Computed values

CrB-type GeSr by r²SCAN => unit cell volume 230.4 Å³, number of atoms in the cell 8
Ti2In [Cmcm] by MACE-MPA-0 (machine-learned potential) => unit cell volume 223.1 Å³, number of atoms in the cell 12
AsIZn₂ [P3m1] by PBE+D3 => volume of the conventional unit cell 109.9 Å³, number of atoms in the cell 4
La₂O₉Ti₃ [Imma] by r²SCAN => volume of the unit cell 707.8 Å³, number of atoms in the cell 56